DFT results

compound, symmetry, theory, result
LuCoSi, "Pnma, orthorhombic", r2SCAN meta-GGA, shortest Co–Si distance 2.38 Å; shortest Lu–Co distance 2.80 Å
KSnP, "P6_3mc, hexagonal", r²SCAN+rVV10, shortest Sn–P distance 2.63 Å; shortest K–P distance 3.20 Å
ScHf2Co, "Pnma, orthorhombic", r2SCAN meta-GGA, shortest Hf–Co distance 2.50 Å; shortest Sc–Co distance 2.52 Å
ZrNiSi3, "Cmmm, orthorhombic", r2SCAN meta-GGA, shortest Ni–Si distance 2.17 Å; shortest Zr–Si distance 2.88 Å
SrY2Si3O10, "P-1, triclinic", r2SCAN meta-GGA, shortest Si–O distance 1.59 Å; shortest Y–O distance 2.19 Å; shortest Sr–O distance 2.49 Å
YScCo2Ga, "Imm2, orthorhombic", r2SCAN meta-GGA, distance between nearest cobalt atoms 2.26 Å; shortest Co–Ga distance 2.51 Å; shortest Y–Co distance 2.78 Å; shortest Sc–Co distance 2.82 Å
RhSbSe3, Pnma, r2SCAN meta-GGA, shortest Rh–Se distance 2.48 Å; shortest Sb–Se distance 2.66 Å
Ba2SrCaAg, "P4/mmm, tetragonal", r2SCAN meta-GGA, shortest Ca–Ag distance 3.03 Å; shortest Ba–Ag distance 3.26 Å; shortest Ba–Sr distance 4.46 Å